First-principles data

## hexagonal Mg2La (P63/mmc, #194)
DFT-r2SCAN results
electron occupation of the 5d subshell per lanthanum atom: 2.8
barycentre of the filled part of the La 5d band referenced to the Fermi energy: -1.09 eV
electron occupation of the 4f subshell per lanthanum atom: 0.1
barycentre of the filled part of the La 4f band referenced to the Fermi energy: -0.56 eV

## monoclinic Sb2Ge2O7 (C2/m, #12), at a pressure of 12 GPa
MACE-MPA-0 (machine-learned potential) results
mean atomic volume: 11.8 Å3/atom

## orthorhombic Y2O2(CO3) (yttrium dioxycarbonate) (Cmcm, #63)
DFT-r2SCAN results
highest phonon frequency ω_max: 1577 cm-1
⟨ωph⟩: 473 cm-1
Debye temperature θD from the average phonon frequency: 907 K
widest phononic band gap: 320 cm-1
vibrational energy at 0 K: 87.9 meV atom⁻¹
constant-volume specific heat (Cv, 298 K): 0.511 J/(g K)

## monoclinic PdCoBa2O6 (C2/m, #12)
r2SCAN+U results
mean atomic volume: 13.5 Å3/atom

## YMnInS3 (Pnma)
r2SCAN+rVV10 results
ΔEf: -1.40 eV atom⁻¹

## cubic ordered Ta0.5Nb0.5Mo (Fm-3m, #225)
DFT-r2SCAN results
B0: 235 GPa

## Y1.5Zr4.5FeSb2 (P-62m, #189), randomly mixed alloy
r2SCAN+rVV10 results
remark: The cell didn't keep the structure that is given, since the atoms of one kind of site moved 0.14 Å together, so its values are those of a distorted form
mixing energy per atom (ΔE_mix): 46.9 meV atom⁻¹
solid-solution interaction parameter W: 0.375 eV per shared site
crystallographic density Dx: 6.89 g/cm3
(V − V_Vegard)/V_Vegard: -0.4 %

## orthorhombic MgMoTeO6 (magnesium tellurite molybdate) (P21212, #18)
r2SCAN+rVV10 results
crystallographic density Dx: 4.91 g/cm3
signed distance to the hull of all other phases (positive above): 11 meV atom⁻¹
cohesive energy (E_coh): 5.10 eV atom⁻¹

## rhombohedral ordered Cd0.8Zn0.2S (R3m, #160)
DFT-r2SCAN results
Zn–S nearest-neighbor distance: 2.33 angstrom
Cd–S nearest-neighbor distance: 2.52 angstrom

## monoclinic Nb2Ca4O9 (P21/c, #14), O vacancy (V_O), Wyckoff position 4e at (0.15, 0.67, 0.6)
r2SCAN with HSE06 band edges results
remark: further charges may be stable; By its imaginary polar vibration the perfect crystal would distort at 0 K, and these numbers are for the undistorted form
unpaired electron count at charge +2: 0.00
unpaired electron count at charge +1: 1

## orthorhombic AgYCaTeSe2 (Cmcm, #63)
r2SCAN+rVV10 shifted to the HSE06 gap results
refractive index along the a axis at 589 nm: 2.94
index of refraction for b-polarized light (589 nm): 2.99
refractive index along the c axis at 589 nm: 2.98

## triclinic C17H12ClN3O5 (P-1, #2)
r2SCAN+rVV10 results
ΔE_hull: 397 meV atom⁻¹
cohesive energy (E_coh): 5.11 eV atom⁻¹
crystallographic density Dx: 1.60 g/cm3

## IrN2 (Pnnm)
DFT-HSE06 results
wavenumber of the lowest-lying optical phonon at the Brillouin zone centre (negative if imaginary): 178.0 cm-1

## orthorhombic MnNbP (Pnma, #62), j: 0.38, double counting: fixed, bands: r2scan, kelvin: 600
r2SCAN+DMFT at 600 K with J = 0.38 eV and a fixed double counting, paramagnetic results
DMFT-calculated electronic gap of the paramagnet: 0.0 eV
largest long-time local moment (z component, paramagnetic DMFT): 0.58 μB
max. local √⟨m_z²⟩ (DMFT): 1.81 μB

## hexagonal Au2Cu3Y (P6/mmm, #191)
DFT-r2SCAN results
ħω_p: 5.90 eV
root-mean-square Fermi velocity: 7.75 ×10⁵ m/s
product of resistivity and mean free path: 11.4 ×10⁻¹⁶ Ω m²
minimum plasma frequency: 5.02 eV
ωp,max: 7.35 eV
resistivity scaling figure of merit ρλ for the best axis: 7.88 ×10⁻¹⁶ Ω m²

## monolayer WSe2/AuAl2(111)
r2SCAN+rVV10 results
unrelaxed work of separation W_sep: 0.501 J/m^2
vertical separation dz at the interface: 2.755 angstrom
WF of the contact: 4.408 eV
ΔE_vac on adding the sheet: -0.171 eV

## orthorhombic GaCo3Pr3 (Cmcm, #63)
DFT-r2SCAN results
shear modulus G: 17.8 GPa
modulus of elasticity in tension: 48.9 GPa
Poisson's ratio (μ): 0.38
crystallographic density Dx: 7.44 g/cm3
inverse volume compressibility: 66.9 GPa
universal anisotropy: 0.61

## Fe9Si12B3O40NH8 (P1)
r2SCAN+U+rVV10 results
signed distance to the hull of all other phases (positive above): 45 meV atom⁻¹

## monoclinic AlZn2NaSe3S (Cm, #8)
DFT-HSE06 results
me*: 0.19 m_e

## Y2Rh6SiB (Fm-3m)
DFT-r2SCAN results
Rh–B nearest-neighbor distance: 2.05 angstrom
Rh–Si nearest-neighbor distance: 2.25 angstrom
Y–Rh nearest-neighbor distance: 3.04 angstrom

## tetragonal B2CS (I-42d, #122), temp. 300 K
DFT-r2SCAN results
median mean free path of heat-carrying phonons: 160 nm
thermal-conductivity-weighted median phonon group velocity: 7.5 km s⁻¹
median phonon lifetime (heat-carrying modes): 21 ps

## rhombohedral AgMnF6 (R-3, #148)
DFT-PBEsol results
remark: doubtful
highest spin magnetic moment among all atomic sites: 2.252 μB

## C26H16F8P2 (P-1)
r2SCAN+rVV10 results
DOS effective mass md* of the conduction band: 7.1 m_e
effective DOS Nc (T = 300 K): 4.8e+20 cm⁻³
energy distance from the lowest conduction band to the next: 0.01 eV
hole eff. mass: 4.0 m_e
valence-band density-of-states effective mass: 6.7 m_e
effective valence band density of states (300 K): 4.4e+20 cm⁻³

## hexagonal RuZr6Sb2 (P-62m, #189)
DFT-r2SCAN results
ħω_p: 2.90 eV
root-mean-square Fermi velocity: 2.68 ×10⁵ m/s
product of resistivity and mean free path: 17.6 ×10⁻¹⁶ Ω m²
minimum plasma frequency: 1.93 eV
ωp,max: 4.21 eV
resistivity scaling figure of merit ρλ for the best axis: 9.20 ×10⁻¹⁶ Ω m²

## HgPb7 (Fm-3m)
DFT-r2SCAN results
shear modulus G: 7 GPa
modulus of elasticity in tension: 20 GPa

## Al0.3125Ga0.6875As/In0.3125Ga0.6875As0.8125P0.1875 on GaAs(001)
HSE06 + spin-orbit coupling results
CBO (In0.3125Ga0.6875As0.8125P0.1875 relative to Al0.3125Ga0.6875As): -0.422 eV
VBO (Al0.3125Ga0.6875As relative to In0.3125Ga0.6875As0.8125P0.1875): -0.204 eV
computed bandgap of Al0.3125Ga0.6875As: 1.72 eV
computed bandgap of In0.3125Ga0.6875As0.8125P0.1875: 1.09 eV

## Sc6HfZr2 (C2/m)
DFT-r2SCAN results
mean Bader charge on hafnium atoms: -1.64 e
mean Bader charge on zirconium atoms: -1.07 e

## tetragonal CuRuLa2N (P4/mmm, #123)
DFT-r2SCAN results
remark: metallic, and in good metals electrons carry most of the heat
Pugh's ratio B/G: 2.48
longitudinal acoustic velocity: 4.69 km s⁻¹
shear-wave speed cs: 2.40 km s⁻¹
Debye-averaged speed of sound: 2.69 km s⁻¹
Debye temperature (ΘD): 291 K
amorphous limit of the lattice thermal conductivity: 0.70 W m⁻¹ K⁻¹

## monoclinic FeTaTi4 (C2/m, #12)
DFT-r2SCAN results
Curie–Weiss temperature: 40 K

## amorphous Ni-B-W (35 at.% B and 15 at.% W, balance Ni)
DFT-r2SCAN results
remark: a learned potential made the glass
dens.: 10.35 g/cm3
mean bond distance: 2.371 angstrom
ΔE_form: -0.0853 eV atom⁻¹

## orthorhombic K3PS4 (potassium tetrathiophosphate) (Pnma, #62)
r2SCAN+rVV10 results
b-axis electron effective mass: 1.1 m_e
electron m* (∥ a): 4.6 m_e
electron mass parallel to the c-axis: 5.1 m_e

## tetragonal Ag4MgSc3 (P4/mmm, #123)
DFT-r2SCAN results
B0: 82 GPa